Calculated properties

CoSi₂Ti₃ (#58) | r2SCAN | unit cell volume (Z = 2) 169.9 Å³
AgAu₃Mg₂Zn₁₀ (#8) | r2SCAN | unit cell volume 511.1 Å³ | number of atoms in the cell 32 | volume per atom 15.97 Å³
As₆Ba₂Ca₃Sr (#155) | HISS | unit cell volume (hexagonal axes) 1100 Å³ | number of atoms in the cell 36 | volume per atom 30.55 Å³
Cl₆In₂Zr (#225) | r2SCAN+rVV10 | unit cell volume 976.0 Å³ | number of formula units Z 4
Ag₂Co₅ (#12) | EAM (force field) | unit cell volume (Z = 2) 182.8 Å³
GeIn₂O₇Si (#8) | SevenNet-0 (machine-learned potential) | unit cell volume 284.5 Å³ | number of atoms in the cell 22
CuRbTe (#129) | MACE-MPA-0+D3(BJ) (machine-learned potential) | unit cell volume (6 atoms) 169.1 Å³
chalcopyrite AgAlSe₂ | SCAN | unit cell volume 390.4 Å³ | number of formula units Z 4
Al₅InP₅Sb (#8) | r2SCAN | unit cell volume 543.1 Å³ | number of atoms in the cell 24
AsGa₃PSb (#156) | MACE-MPA-0 (machine-learned potential) | unit cell volume (Z = 1) 147.6 Å³
MgS₂Sc (#166) | r2SCAN | unit cell volume (hexagonal axes, Z = 3) 212.6 Å³ | volume per atom 17.72 Å³
Cd₃Pd₂ (#164) | MACE-MPA-0 (machine-learned potential) | unit cell volume 103.1 Å³ | number of formula units Z 1
AsCsZn (#129) | optB88-vdW | unit cell volume (Z = 2) 172.0 Å³
Co₃Ge₂Zr₂ (#160) | r2SCAN | unit cell volume (hexagonal axes) 313.3 Å³ | number of formula units Z 3
GaV₃ (#194) | LDA | unit cell volume (Z = 2) 103.3 Å³
AsCaMnPRh (#44) | HSE06 | unit cell volume 160.8 Å³ | number of formula units Z 2